DFT results

When MnNb4Te4 (P4/m) (double counting: fixed, bands: pbesol, kelvin: 600) is calculated with PBEsol+DMFT at 600 K with a fixed double counting, paramagnetic, the DMFT bandgap E_g in the PM phase is 0.0 eV, the m*/m_band (DMFT) is 1.53, the Sommerfeld parameter γ per f.u. in dynamical mean-field theory (DMFT) is 28.5 mJ/(mol K²), the largest dynamically screened local magnetic moment along a single axis in the paramagnetic phase (DMFT) is 0.92 Bohr magnetons and the largest equal-time local moment ⟨m_z²⟩^(1/2) from dynamical mean-field theory (DMFT) is 2.18 Bohr magnetons.